ScFeAl4 (space group Pmma) by r²SCAN -> magnetic moment 0.00 μB per formula unit
trigonal Co3AgCu2 (space group #156) by optPBE-vdW (remark: another spin order may be lower) -> magnetic moment 4.75 μB per formula unit
ZrTe2 (space group P-3m1) by vdW-DF3-opt2 -> magnetic moment 0.00 μB per formula unit
orthorhombic Mn2FeNiB4 (space group #51) by r²SCAN (remark: the magnetic order is undecided) -> magnetic moment 6.77 μB per formula unit